Computed values

Ca2N2Zn (space group I4/mmm, No. 139) by r2SCAN => ⟨q_Bader⟩(Ca) 1.47 e, ⟨q_Bader⟩(Zn) 0.56 e, ⟨q_Bader⟩(N) -1.75 e
CrMoF6 (space group R-3) by r2SCAN+U => ⟨q_Bader⟩(Cr) 2.09 e, ⟨q_Bader⟩(Mo) 2.24 e, ⟨q_Bader⟩(F) -0.72 e